First-principles data

| Crystal | Symmetry | Case | Method | Lowest zone-centre optic mode frequency (negative when imaginary) [1/cm] |
|---|---|---|---|---|
| BaAg$_{2}$As$_{2}$ | I4/mmm, no. 139 | using the BaPd$_{2}$As$_{2}$ cell parameters | DFT-PBEsol | -66.74 |